Computed values

* tetragonal MgCu2Br4 [I-42m]: r2SCAN+rVV10 V/N 25.3 Å³/atom